{"compound": "NiCuAu₂", "space_group": "#65", "method": "DFT-r2SCAN", "average Bader volume of Ni [Å³]": 10.9, "average Bader volume of Cu [Å³]": 10.6, "average Bader volume of Au [Å³]": 17.6}
{"compound": "VW₈O₂₅", "space_group": "#2", "method": "DFT-r2SCAN", "volume [A^3/atom]": 13.7}